Computed values

Calculations on monoclinic AgScW₂O₈ (C2/c, no. 15) (at 300 kelvin) with DFT (r2SCAN) yield a lattice contribution to the thermal conductivity parallel to a of 3.1 W/m-K, a phonon thermal conductivity along b of 2.3 W/m-K and a lattice thermal conductivity along the c axis of 5.2 W/m-K.
Calculations on triclinic CuB₂S₄O₁₆ (P1̄, no. 2) with r2SCAN shifted to the HSE06 gap yield a n(0) of 1.57, a high-frequency dielectric constant ε∞ of 2.47, a refractive index n (λ = 589 nm) of 1.58, a long-wavelength birefringence of 0.034, a 589 nm birefringence of 0.038 and an Abbe number of 77.
With DFT (r2SCAN), we obtain for monoclinic Ca₂YRuO₆ (Pc, no. 7) a magnetic moment of 0.00 μB/atom.
With r2SCAN+rVV10, we obtain for orthorhombic Sc₃Bi₂Sb (Immm, no. 71) a C44 of 26.6 GPa, a C55 of 65.8 GPa and a C66 of 26.7 GPa.
With r2SCAN+rVV10 with HSE06 band edges, we obtain for Va_H in monoclinic NaBr·2H₂O (P2₁/c, no. 14) (site multiplicity 4, Wyckoff letter e, coordinates 0.37 0.51 0.24) a ZPL energy for electron capture by the 0 charge state of 3.70 eV, a lattice relaxation energy for electron capture by the 0 charge state of 2.08 eV, a mean energy of the phonons coupled to electron capture by a center of charge 0 of 50 meV, a classical barrier for nonradiative electron capture in the 0 charge state of 0.32 eV, a free-to-bound emission peak (radiative electron capture, initial q = 0) of 1.63 eV and a photoluminescence linewidth at 300 K for recombination of a conduction-band electron with the defect in charge state 0 of 0.88 eV.
Calculations on tetragonal Nb₄Co₄Ga₂BiSb (I4̄, no. 82) with HSEsol yield a lowest optical phonon frequency at Γ (imaginary shown as negative) of 97.51 cm-1.
With r2SCAN+rVV10 with HSE06 band edges, we obtain for Cr_Te in beta-Tl₂TeO₃ a ZPL energy for electron capture by the +2 charge state of 1.82 eV, a lattice relaxation energy for electron capture by the +2 charge state of 0.94 eV, a mean energy of the phonons coupled to electron capture by a center of charge +2 of 65 meV, a classical barrier for nonradiative electron capture in the +2 charge state of 0.21 eV, a free-to-bound emission peak (radiative electron capture, initial q = +2) of 0.88 eV and a photoluminescence linewidth at 300 K for recombination of a conduction-band electron with the defect in charge state +2 of 0.63 eV.
Calculations on ThMn12-type TiBe₁₂ with AM05 yield a ΔHf of -0.14 eV/atom.
With DFT (r2SCAN), we obtain for cubic NbNi₅ (F4̄3m, no. 216) a ħω_p (intraband, unscreened) of 3.10 eV, a position of the lowest plasmon resonance of 9.68 eV, a −ε1/ε2 at 633 nm of 0.32, a solar absorptance αs (opaque) of 33 %, a visible transmittance T_vis at a film thickness of 10 nm of 16 % and an average interband ε₂ between 800 and 2500 nm of 76.
With hybrid DFT (HSE06), we obtain for Hᵢ in rhombohedral ordered Cd₀.₂Zn₀.₈Se (R3m, no. 160) a (+/-) defect level above the top of the valence band of 1.45 eV and a (+/-) defect level below the bottom of the conduction band of 0.45 eV.
With r2SCAN+D3(BJ), we obtain for orthorhombic Sb₄Se₃ (Pnma, no. 62) (remark: without LO-TO splitting) a top zone-centre optical mode of 222 cm-1.
With r2SCAN with HSE06 band edges, we obtain for In-site vanadium in tetragonal ordered In₀.₅Al₀.₅P (I4̄2d, no. 122) a ZPL for capture of a valence-band hole (initial charge state -1) of 1.91 eV, a structural relaxation energy after a defect of charge -1 captures a hole of 0.18 eV, a mean energy of the phonons coupled to hole capture by a centre of charge -1 of 32 meV, a lower-bound Huang-Rhys factor for capture of a hole by the defect with charge -1 of 5.7, a classical energy barrier for hole capture by multiphonon emission at charge -1 of 4.02 eV and a PL peak position for radiative hole capture by the -1 charge state of 1.72 eV.
Calculations on the (0001) surface of Rh3In4 (R-3m) (14.5 Å film) with HSE12s (remark: doubtful: it includes the strain energy of another functional's geometry) yield a surface energy γ of 1.09 J/m2.
Calculations on monoclinic CaCd₅Cl₁₂ (C2/m, no. 12) with r2SCAN+rVV10 yield an E above hull of 11 meV per atom, an E_coh of 3.02 eV/atom and a calculated density of 3.78 g/cm^3.
Calculations on trigonal TlGa₃Al₂P₆ (P3m1, no. 156) with DFT (r2SCAN) yield a volume of 21.4 A^3/atom.
With r2SCAN+DMFT at 600 K with a fixed double counting, we obtain for Sr3NiPd8 (P-6m2) (double counting: fixed, bands: r2scan, kelvin: 600) a magnetic-ion character at the poorer band edge in DMFT, set to 0 if gapless or if a wide band determines the gap of 0.00 %.
With DFT (r2SCAN), we obtain for Ba2Ag6Ga3 (P-62m) a ħω_p of 3.70 eV, an rms Fermi velocity ⟨v_F²⟩^(1/2) of 4.40 ×10⁵ m/s, a figure of merit ρ0λ of 19.3 ×10⁻¹⁶ Ω m², a lowest free-carrier plasma energy of 3.69 eV, a highest plasma frequency ωp in any direction of 3.71 eV and a ρλ along the most favorable axis of 18.5 ×10⁻¹⁶ Ω m².
With r2SCAN+rVV10, we obtain for orthorhombic NaAuScTe₃ (Cmcm, no. 63) a nearest-neighbour Au–Te distance of 2.70 angstrom, a nearest-neighbour Sc–Te distance of 2.92 angstrom and a nearest-neighbour Na–Te distance of 3.25 angstrom.
With DFT (r2SCAN), we obtain for tetragonal ScSnTaO₆ (P4₂nm, no. 102) an E above hull of 36 meV per atom, an E_coh of 6.50 eV/atom, a calculated density of 6.80 g/cm^3 and an E_form (SOC) of -2.903 eV/atom.
Calculations on trigonal ordered Ge₀.₂₅Si₀.₇₅O₂ (P3₂21, no. 154) with DFT (r2SCAN) yield a bulk modulus B of 42 GPa.
With rev-vdW-DF2, we obtain for the (112̄0) face of rhombohedral ordered Cd₀.₆Zn₀.₄Se₀.₂Te₀.₈ (R3m, no. 160) (d_slab = 8.8 Å) a surface ionization potential (IP) of 5.37 eV.
With hybrid DFT (HSE06), we obtain for monoclinic Ag₇In(P₂O₇)₄ (C2, no. 5) a theoretical bandgap of 0.28 eV.
Calculations on rhombohedral NiPtO₃ (R3̄, no. 148) with hybrid DFT (HSE06) yield a size of the largest magnetic moment inside any nickel atomic sphere of 1.69 μB.
Calculations on hexagonal Ti₂IrAuAl₂ (P6̄m2, no. 187) with DFT (r2SCAN) (remark: metallic, and in good metals electrons carry most of the heat) yield a K/μ of 2.77, a speed of longitudinal sound waves of 4.98 km s⁻¹, a transverse sound velocity of 2.46 km s⁻¹, an average sound velocity of 2.76 km s⁻¹, a Debye temperature θD of 329 K and a minimum lattice thermal conductivity κ_min of 0.88 W/m-K.